First-principles data

Within r2SCAN, SrMgAu in P4/nmm, no. 129 is found to have an imaginary part of the interband dielectric function at 3 eV of 3.9 and an imaginary part of the interband dielectric function at 5 eV of 4.0.

ZrTaAl$_{4}$ in F$\bar{4}$3m, no. 216 was studied in r2SCAN, where its imaginary part of the interband dielectric function at 0.5 eV equals 73, its imaginary part of the interband dielectric function at 0.75 eV equals 35, its imaginary part of the interband dielectric function at 1 eV equals 30, its imaginary part of the interband dielectric function at 1.25 eV equals 22, its imaginary part of the interband dielectric function at 1.5 eV equals 20 and its imaginary part of the interband dielectric function at 2 eV equals 26.

ScHfCu$_{2}$Sn$_{2}$ in P3m1, no. 156 was studied in r2SCAN, where its imaginary part of the interband dielectric function at 3 eV equals 16 and its imaginary part of the interband dielectric function at 5 eV equals 12.

Within r2SCAN, Au$_{5}$Sn in P$\bar{1}$, no. 2 is found to have an imaginary part of the interband dielectric function at 3 eV of 7.8 and an imaginary part of the interband dielectric function at 5 eV of 5.6.

Within r2SCAN, YNi2GaSi in P4/nmm is found to have an imaginary part of the interband dielectric function at 0.5 eV of 93, an imaginary part of the interband dielectric function at 0.75 eV of 38, an imaginary part of the interband dielectric function at 1 eV of 22, an imaginary part of the interband dielectric function at 1.25 eV of 16, an imaginary part of the interband dielectric function at 1.5 eV of 12 and an imaginary part of the interband dielectric function at 2 eV of 13.

PtAlGe in F$\bar{4}$3m, no. 216 was studied in r2SCAN, where its imaginary part of the interband dielectric function at 3 eV equals 10 and its imaginary part of the interband dielectric function at 5 eV equals 7.0.

Cu$_{4}$Ag$_{3}$ in I4/mmm, no. 139 was studied in r2SCAN, where its imaginary part of the interband dielectric function at 3 eV equals 4.6 and its imaginary part of the interband dielectric function at 5 eV equals 4.7.

Within r2SCAN, LiHoSn in P6$_{3}$mc, no. 186 is found to have an imaginary part of the interband dielectric function at 3 eV of 10 and an imaginary part of the interband dielectric function at 5 eV of 9.7.

HfTiGe in P$\bar{6}$2m, no. 189 was studied in r2SCAN, where its imaginary part of the interband dielectric function at 3 eV equals 13 and its imaginary part of the interband dielectric function at 5 eV equals 9.7.

Cs$_{3}$Ag$_{2}$CaBr$_{9}$ in P$\bar{3}$m1, no. 164 was studied in r2SCAN+rVV10, where its imaginary part of the interband dielectric function at 0.5 eV equals 22, its imaginary part of the interband dielectric function at 0.75 eV equals 13, its imaginary part of the interband dielectric function at 1 eV equals 5.1, its imaginary part of the interband dielectric function at 1.25 eV equals 1.5, its imaginary part of the interband dielectric function at 1.5 eV equals 1.6 and its imaginary part of the interband dielectric function at 2 eV equals 2.8.

Sr$_{2}$MgIr$_{3}$Ga$_{4}$ in P$\bar{4}$m2, no. 115 was studied in r2SCAN, where its imaginary part of the interband dielectric function at 3 eV equals 9.5 and its imaginary part of the interband dielectric function at 5 eV equals 4.7.

Sc4Mg5Hf in P4/mmm was studied in r2SCAN, where its imaginary part of the interband dielectric function at 3 eV equals 7.7 and its imaginary part of the interband dielectric function at 5 eV equals 7.1.

PtAuZn$_{2}$ in P4/mmm, no. 123 was studied in r2SCAN, where its imaginary part of the interband dielectric function at 0.5 eV equals 65, its imaginary part of the interband dielectric function at 0.75 eV equals 46, its imaginary part of the interband dielectric function at 1 eV equals 28, its imaginary part of the interband dielectric function at 1.25 eV equals 19, its imaginary part of the interband dielectric function at 1.5 eV equals 13 and its imaginary part of the interband dielectric function at 2 eV equals 6.5.

Within r2SCAN, Ca2PtAg in Fm-3m is found to have an imaginary part of the interband dielectric function at 0.5 eV of 32, an imaginary part of the interband dielectric function at 0.75 eV of 15, an imaginary part of the interband dielectric function at 1 eV of 17, an imaginary part of the interband dielectric function at 1.25 eV of 14, an imaginary part of the interband dielectric function at 1.5 eV of 21 and an imaginary part of the interband dielectric function at 2 eV of 11.

Within r2SCAN, MgAu$_{6}$Zn$_{6}$ in P6/mmm, no. 191 is found to have an imaginary part of the interband dielectric function at 0.5 eV of 150, an imaginary part of the interband dielectric function at 0.75 eV of 62, an imaginary part of the interband dielectric function at 1 eV of 36, an imaginary part of the interband dielectric function at 1.25 eV of 31, an imaginary part of the interband dielectric function at 1.5 eV of 34 and an imaginary part of the interband dielectric function at 2 eV of 21.

Within r2SCAN+rVV10, Sr$_{2}$N in P$\bar{3}$m1, no. 164 is found to have an imaginary part of the interband dielectric function at 3 eV of 5.6 and an imaginary part of the interband dielectric function at 5 eV of 2.0.

Within r2SCAN, Ca$_{2}$Rh$_{2}$GaSn$_{3}$ in Cm, no. 8 is found to have an imaginary part of the interband dielectric function at 0.5 eV of 53, an imaginary part of the interband dielectric function at 0.75 eV of 36, an imaginary part of the interband dielectric function at 1 eV of 25, an imaginary part of the interband dielectric function at 1.25 eV of 20, an imaginary part of the interband dielectric function at 1.5 eV of 17 and an imaginary part of the interband dielectric function at 2 eV of 12.

Within r2SCAN, BaLaAgSi$_{3}$ in Fmmm, no. 69 is found to have an imaginary part of the interband dielectric function at 3 eV of 14 and an imaginary part of the interband dielectric function at 5 eV of 8.4.

Ca$_{2}$Pt$_{2}$Sn in Immm, no. 71 was studied in r2SCAN, where its imaginary part of the interband dielectric function at 3 eV equals 10 and its imaginary part of the interband dielectric function at 5 eV equals 6.9.

Within r2SCAN, BaPt$_{2}$In$_{5}$ in Immm, no. 71 is found to have an imaginary part of the interband dielectric function at 0.5 eV of 25, an imaginary part of the interband dielectric function at 0.75 eV of 35, an imaginary part of the interband dielectric function at 1 eV of 38, an imaginary part of the interband dielectric function at 1.25 eV of 38, an imaginary part of the interband dielectric function at 1.5 eV of 42 and an imaginary part of the interband dielectric function at 2 eV of 19.

Y$_{4}$ZrIr$_{5}$ in P4/mmm, no. 123 was studied in r2SCAN, where its imaginary part of the interband dielectric function at 0.5 eV equals 101, its imaginary part of the interband dielectric function at 0.75 eV equals 63, its imaginary part of the interband dielectric function at 1 eV equals 41, its imaginary part of the interband dielectric function at 1.25 eV equals 27, its imaginary part of the interband dielectric function at 1.5 eV equals 18 and its imaginary part of the interband dielectric function at 2 eV equals 11.

Tl2PbS2 in P-3m1 was studied in r2SCAN+rVV10, where its imaginary part of the interband dielectric function at 0.5 eV equals 0.01, its imaginary part of the interband dielectric function at 0.75 eV equals 0.31, its imaginary part of the interband dielectric function at 1 eV equals 0.43, its imaginary part of the interband dielectric function at 1.25 eV equals 2.3, its imaginary part of the interband dielectric function at 1.5 eV equals 3.4 and its imaginary part of the interband dielectric function at 2 eV equals 8.5.

V$_{5}$RhIr$_{4}$ in P4/mmm, no. 123 was studied in r2SCAN, where its imaginary part of the interband dielectric function at 3 eV equals 28 and its imaginary part of the interband dielectric function at 5 eV equals 11.

Within r2SCAN+rVV10, AuZnBi in R$\bar{3}$m, no. 166 is found to have an imaginary part of the interband dielectric function at 0.5 eV of 93, an imaginary part of the interband dielectric function at 0.75 eV of 46, an imaginary part of the interband dielectric function at 1 eV of 33, an imaginary part of the interband dielectric function at 1.25 eV of 33, an imaginary part of the interband dielectric function at 1.5 eV of 18 and an imaginary part of the interband dielectric function at 2 eV of 18.

Mg$_{5}$HfAu$_{6}$ in Immm, no. 71 was studied in r2SCAN, where its imaginary part of the interband dielectric function at 3 eV equals 6.3 and its imaginary part of the interband dielectric function at 5 eV equals 4.3.

VNiGa in I4mm, no. 107 was studied in r2SCAN, where its imaginary part of the interband dielectric function at 3 eV equals 18 and its imaginary part of the interband dielectric function at 5 eV equals 9.6.

Within r2SCAN, Ca$_{2}$AgZn in Amm2, no. 38 is found to have an imaginary part of the interband dielectric function at 3 eV of 3.3 and an imaginary part of the interband dielectric function at 5 eV of 2.5.

Within r2SCAN, DyNi₂Ge₂ in I4/mmm, #139 is found to have an imaginary part of the interband dielectric function at 0.5 eV of 55, an imaginary part of the interband dielectric function at 0.75 eV of 31, an imaginary part of the interband dielectric function at 1 eV of 20, an imaginary part of the interband dielectric function at 1.25 eV of 13, an imaginary part of the interband dielectric function at 1.5 eV of 11 and an imaginary part of the interband dielectric function at 2 eV of 9.0.

Y5GaSe5 in C2/m was studied in r2SCAN+rVV10, where its imaginary part of the interband dielectric function at 0.5 eV equals 18, its imaginary part of the interband dielectric function at 0.75 eV equals 14, its imaginary part of the interband dielectric function at 1 eV equals 11, its imaginary part of the interband dielectric function at 1.25 eV equals 9.2, its imaginary part of the interband dielectric function at 1.5 eV equals 6.2 and its imaginary part of the interband dielectric function at 2 eV equals 4.4.

Zr$_{3}$Au$_{2}$Al$_{4}$ in C2/m, no. 12 was studied in r2SCAN, where its imaginary part of the interband dielectric function at 0.5 eV equals 41, its imaginary part of the interband dielectric function at 0.75 eV equals 35, its imaginary part of the interband dielectric function at 1 eV equals 30, its imaginary part of the interband dielectric function at 1.25 eV equals 25, its imaginary part of the interband dielectric function at 1.5 eV equals 23 and its imaginary part of the interband dielectric function at 2 eV equals 19.

Within r2SCAN, Sr$_{2}$CaGa$_{2}$ in R$\bar{3}$m, no. 166 is found to have an imaginary part of the interband dielectric function at 0.5 eV of 30, an imaginary part of the interband dielectric function at 0.75 eV of 21, an imaginary part of the interband dielectric function at 1 eV of 15, an imaginary part of the interband dielectric function at 1.25 eV of 24, an imaginary part of the interband dielectric function at 1.5 eV of 26 and an imaginary part of the interband dielectric function at 2 eV of 14.

Within r2SCAN+rVV10, CuPd$_{5}$Te$_{8}$ in F$\bar{4}$3m, no. 216 is found to have an imaginary part of the interband dielectric function at 3 eV of 6.0 and an imaginary part of the interband dielectric function at 5 eV of 5.8.